First-principles data

Calculations on MoO2(NO3)2 in P21/c with r2SCAN + spin-orbit coupling yield a VB spin splitting of 0.00 meV, a spin-splitting parameter α of the valence band of 0.00 eV Å, a spin splitting Δ_CB of 0.00 meV and a spin-splitting coefficient α for conduction electrons of 0.00 eV Å.

With r2SCAN + spin-orbit coupling, we obtain for C13H19N3O5 in P21 a VB spin splitting of 0.00 meV and a spin splitting Δ_CB of 0.00 meV.

Calculations on Y5As2O10Br in C2/m with r2SCAN + spin-orbit coupling yield a VB spin splitting of 0.00 meV, a spin-splitting parameter α of the valence band of 0.00 eV Å, a spin splitting Δ_CB of 0.00 meV and a spin-splitting coefficient α for conduction electrons of 0.00 eV Å.

Calculations on olivine-type Ca2Se4Si with r2SCAN + spin-orbit coupling yield a VB spin splitting of 0.00 meV, a spin-splitting parameter α of the valence band of 0.00 eV Å, a spin splitting Δ_CB of 0.00 meV and a spin-splitting coefficient α for conduction electrons of 0.00 eV Å.

Calculations on FO3SbSe in P21/m with r2SCAN + spin-orbit coupling yield a VB spin splitting of 0.00 meV, a spin-splitting parameter α of the valence band of 0.00 eV Å, a spin splitting Δ_CB of 0.00 meV and a spin-splitting coefficient α for conduction electrons of 0.00 eV Å.

With r2SCAN + spin-orbit coupling, we obtain for La3ReO8 in Cmcm a VB spin splitting of 0.00 meV, a spin-splitting parameter α of the valence band of 0.00 eV Å, a spin splitting Δ_CB of 0.00 meV and a spin-splitting coefficient α for conduction electrons of 0.00 eV Å.

Calculations on C16H13BrN2O4S in P-1 with r2SCAN + spin-orbit coupling yield a VB spin splitting of 0.00 meV, a spin-splitting parameter α of the valence band of 0.00 eV Å, a spin splitting Δ_CB of 0.00 meV and a spin-splitting coefficient α for conduction electrons of 0.00 eV Å.

With r2SCAN + spin-orbit coupling, we obtain for Ag3TaF8 in C2/c a VB spin splitting of 0.00 meV, a spin-splitting parameter α of the valence band of 0.00 eV Å, a spin splitting Δ_CB of 0.00 meV and a spin-splitting coefficient α for conduction electrons of 0.00 eV Å.

Calculations on CaF6Rb2Sr in P21/c with r2SCAN + spin-orbit coupling yield a VB spin splitting of 0.00 meV, a spin-splitting parameter α of the valence band of 0.00 eV Å, a spin splitting Δ_CB of 0.00 meV and a spin-splitting coefficient α for conduction electrons of 0.00 eV Å.

With r2SCAN + spin-orbit coupling, we obtain for C3KO3 in Fddd a VB spin splitting of 0.00 meV, a spin-splitting parameter α of the valence band of 0.00 eV Å, a spin splitting Δ_CB of 0.00 meV and a spin-splitting coefficient α for conduction electrons of 0.00 eV Å.

Calculations on Na2O8P2Th in C2/c with r2SCAN + spin-orbit coupling yield a VB spin splitting of 0.00 meV, a spin-splitting parameter α of the valence band of 0.00 eV Å, a spin splitting Δ_CB of 0.00 meV and a spin-splitting coefficient α for conduction electrons of 0.00 eV Å.

With r2SCAN + spin-orbit coupling, we obtain for Cs3GaTe3 in C2/m a VB spin splitting of 0.00 meV, a spin-splitting parameter α of the valence band of 0.00 eV Å, a spin splitting Δ_CB of 0.00 meV and a spin-splitting coefficient α for conduction electrons of 0.00 eV Å.

Calculations on C4H4IN3 in Cmce with r2SCAN + spin-orbit coupling yield a VB spin splitting of 0.00 meV, a spin-splitting parameter α of the valence band of 0.00 eV Å, a spin splitting Δ_CB of 0.00 meV and a spin-splitting coefficient α for conduction electrons of 0.00 eV Å.

With r2SCAN + spin-orbit coupling, we obtain for ClCsHRb in R3m a VB spin splitting of 31 meV and a spin splitting Δ_CB of 0.00 meV.

With r2SCAN + spin-orbit coupling, we obtain for CaO2SSn in P4mm a VB spin splitting of 0.00 meV, a spin splitting Δ_CB of 0.00 meV and a spin-splitting coefficient α for conduction electrons of 0.11 eV Å.

With r2SCAN + spin-orbit coupling, we obtain for Br6Cs2GeSn in Fm-3m a VB spin splitting of 0.00 meV, a spin-splitting parameter α of the valence band of 0.00 eV Å, a conduction-band spin-orbit splitting Δ_SO of 0.36 eV, a spin splitting Δ_CB of 0.00 meV and a spin-splitting coefficient α for conduction electrons of 0.00 eV Å.

With r2SCAN + spin-orbit coupling, we obtain for I3Na7O2 in I4/mmm a VB spin splitting of 0.00 meV, a spin-splitting parameter α of the valence band of 0.00 eV Å, a spin splitting Δ_CB of 0.00 meV and a spin-splitting coefficient α for conduction electrons of 0.00 eV Å.

With r2SCAN + spin-orbit coupling, we obtain for CaO4Sb2 in P42/mbc a VB spin splitting of 0.00 meV, a spin-splitting parameter α of the valence band of 0.00 eV Å, a spin splitting Δ_CB of 0.00 meV and a spin-splitting coefficient α for conduction electrons of 0.00 eV Å.

With r2SCAN + spin-orbit coupling, we obtain for C10H8Cl2N8Zn in Cc a VB spin splitting of 18 meV, a spin-splitting parameter α of the valence band of 0.13 eV Å and a spin splitting Δ_CB of 0.00 meV.

With r2SCAN + spin-orbit coupling, we obtain for CaO7U2 in R-3m a VB spin splitting of 0.00 meV, a spin-splitting parameter α of the valence band of 0.00 eV Å, a spin splitting Δ_CB of 0.00 meV and a spin-splitting coefficient α for conduction electrons of 0.00 eV Å.

Calculations on C7H13N3O3 in P21 with r2SCAN + spin-orbit coupling yield a VB spin splitting of 0.00 meV and a spin splitting Δ_CB of 0.00 meV.

With r2SCAN + spin-orbit coupling, we obtain for Mg3N6Sc2U in C2/m a VB spin splitting of 0.00 meV, a spin-splitting parameter α of the valence band of 0.00 eV Å, a spin splitting Δ_CB of 0.00 meV and a spin-splitting coefficient α for conduction electrons of 0.00 eV Å.

With r2SCAN + spin-orbit coupling, we obtain for Br in Cmce a VB spin splitting of 0.00 meV, a spin-splitting parameter α of the valence band of 0.00 eV Å, a spin splitting Δ_CB of 0.00 meV and a spin-splitting coefficient α for conduction electrons of 0.00 eV Å.

Calculations on Br6KLiMg2 in C2/c with r2SCAN + spin-orbit coupling yield a VB spin splitting of 0.00 meV, a spin-splitting parameter α of the valence band of 0.00 eV Å, a spin splitting Δ_CB of 0.00 meV and a spin-splitting coefficient α for conduction electrons of 0.00 eV Å.

Calculations on Mo7O22Tl2 in C2/c with r2SCAN + spin-orbit coupling yield a VB spin splitting of 0.00 meV, a spin-splitting parameter α of the valence band of 0.00 eV Å, a spin splitting Δ_CB of 0.00 meV and a spin-splitting coefficient α for conduction electrons of 0.00 eV Å.

With r2SCAN + spin-orbit coupling, we obtain for Cd3Cl7Tl in C2/m a VB spin splitting of 0.00 meV, a spin-splitting parameter α of the valence band of 0.00 eV Å, a spin splitting Δ_CB of 0.00 meV and a spin-splitting coefficient α for conduction electrons of 0.00 eV Å.

With r2SCAN + spin-orbit coupling, we obtain for Br3ClK2Zn in P21/m a VB spin splitting of 0.00 meV, a spin-splitting parameter α of the valence band of 0.00 eV Å, a spin splitting Δ_CB of 0.00 meV and a spin-splitting coefficient α for conduction electrons of 0.00 eV Å.

Calculations on As2FeNb2Ru in Pm with r2SCAN + spin-orbit coupling yield a VB spin splitting of 0.00 meV and a spin splitting Δ_CB of 0.00 meV.

Calculations on MgN5O2P3Sr in P21/c with r2SCAN + spin-orbit coupling yield a VB spin splitting of 0.00 meV, a spin-splitting parameter α of the valence band of 0.00 eV Å, a spin splitting Δ_CB of 0.00 meV and a spin-splitting coefficient α for conduction electrons of 0.00 eV Å.

Calculations on CuNa3O3 in P42/mnm with r2SCAN + spin-orbit coupling yield a VB spin splitting of 0.00 meV, a spin-splitting parameter α of the valence band of 0.00 eV Å, a spin splitting Δ_CB of 0.00 meV and a spin-splitting coefficient α for conduction electrons of 0.00 eV Å.

With r2SCAN + spin-orbit coupling, we obtain for La2Bi2Ti3O12 in I4/mmm a VB spin splitting of 0.00 meV, a spin-splitting parameter α of the valence band of 0.00 eV Å, a spin splitting Δ_CB of 0.00 meV and a spin-splitting coefficient α for conduction electrons of 0.00 eV Å.

Calculations on KSbO3 in Fd-3m with r2SCAN + spin-orbit coupling yield a VB spin splitting of 0.00 meV, a spin-splitting parameter α of the valence band of 0.00 eV Å, a spin splitting Δ_CB of 0.00 meV and a spin-splitting coefficient α for conduction electrons of 0.00 eV Å.